Simulation summary

Formula, Symmetry, System, Functional, Remark, Result
YMnO3, P63cm, -, DFT (PBEsol), -, shear modulus 74 GPa; Young's modulus 192 GPa
LiTl2CuSe4, I-4, for T = 300 K, r2SCAN+rVV10, -, cubic forces at classical thermal displacements percent of harmonic 25; four phonon percent of heat carrying phonons scattering 19; tunnelling percent of conductivity 2
CaLaZnGe, F-43m, -, DFT (r2SCAN), -, states at the Fermi level per eV per atom of its element (Ca 3d) 0.64; states at the Fermi level per eV per atom of its element (La 5d) 1.19; states at the Fermi level per eV per atom of its element (La 4f) 0.22; states at the Fermi level per eV per atom of its element (Zn 3d) 0.007; states at the Fermi level per eV per atom of its element (Ge 4s) 0.047; states at the Fermi level per eV per atom of its element (Ge 4p) 0.22
BaRh12P6, R-3m, -, DFT (r2SCAN), -, states at the Fermi level 0.54 per eV per atom
TiSiC2, P63mc, -, DFT (r2SCAN), -, energy of formation -0.26 eV per atom
Ba2AgZn7, P-4m2, -, vdW-DF2, -, density of states within about 0.4 eV of the Fermi level 0.626 states/eV per atom
NaBiVCl6, P-31c, -, r2SCAN+U+rVV10, -, effective density of valence states at 300 K 3.6e+20 per cm³; distance to the next valence band of its spin 0.00 eV; distance to the valence top of the other spin 1.93 eV
Ir2Pt6BeSi3, Cmmm, -, DFT (r2SCAN), -, shear modulus 83 GPa; Young's modulus 224 GPa
CoGaGe, P4/nmm, "(001) surface, 10.9 Å film", DFT (PBEsol), -, density of states within about 0.2 eV of the Fermi level 0.617 states/eV per atom; largest spin moment on one atom 0.483 μB
CaCu2Ga2, P4/nmm, -, DFT (r2SCAN), -, states at the Fermi level per eV per atom of its element (Ca 3d) 0.45; states at the Fermi level per eV per atom of its element (Cu 3d) 0.12; states at the Fermi level per eV per atom of its element (Ga 4s) 0.051; states at the Fermi level per eV per atom of its element (Ga 4p) 0.58
MgCdGe2As4, I-4, self-trapped hole polaron, r2SCAN+rVV10, no self-trapped carrier was found, trapping energy 0.00 eV
K2AgPS4, P-1, -, r2SCAN+rVV10, -, energy above hull 9 meV/atom; cohesive energy 3.49 eV/atom; density 2.88 g/cm³